Calculated properties

Calculations on Sc<sub>3</sub>Cu<sub>4</sub>Ge<sub>4</sub> (Immm) with r2SCAN yield a total spin moment per formula unit of 0.00 μB.
Calculations on TaRe<sub>2</sub>S<sub>5</sub>Se (P3m1) with PBEsol yield a total spin moment per formula unit of 0.00 μB.
With HSE06, we obtain for CaSn(CO<sub>3</sub>)<sub>2</sub> (R-3) a total spin moment per formula unit of 0.00 μB.
With r2SCAN, we obtain for La<sub>2</sub>CrOsO<sub>6</sub> (P2<sub>1</sub>/c) a total spin moment per formula unit of 2.0 μB.
With r2SCAN, we obtain for MnS2 (Pnnm) (remark: not the ground state) a total spin moment per formula unit of 1.00 μB.
With PBEsol, we obtain for CuCr<sub>5</sub>Se<sub>8</sub> (F-43m) a total spin moment per formula unit of 15.00 μB.
With TM, we obtain for BaFe4O7 (P63/m) (remark: not the ground state) a total spin moment per formula unit of 18.60 μB.
With r2SCAN+rVV10, we obtain for CuSe (P-3m1) a total spin moment per formula unit of 0.00 μB.
Calculations on Na<sub>2</sub>Zn (Pnma) with r2SCAN+rVV10 yield a total spin moment per formula unit of 0.00 μB.
Calculations on Nb<sub>4</sub>CrMn<sub>3</sub> (P4/mmm) with rMS-RPBEl yield a total spin moment per formula unit of 0.22 μB.
Calculations on ThNiSi<sub>2</sub> (Cmcm) with r2SCAN yield a total spin moment per formula unit of 0.00 μB.
Calculations on LiSr4BiTe3 (P-3m1) with r2SCAN+rVV10 yield a total spin moment per formula unit of 0.00 μB.
With PBEsol, we obtain for CaInSe<sub>2</sub> (P4/nmm) a total spin moment per formula unit of 0.00 μB.
With r2SCAN, we obtain for K2MnGe2O6 (C2221) (remark: another spin order may be lower) a total spin moment per formula unit of 4.99 μB.
With PBEsol, we obtain for Sm<sub>2</sub>FeGe<sub>4</sub> (Amm2) (remark: other calculations of this phase find no net moment) a total spin moment per formula unit of 12.47 μB.
With r2SCAN+SOC, we obtain for VNi2 (Cmcm) (remark: other calculations of this phase find no net moment) a total spin moment per formula unit of 0.61 μB.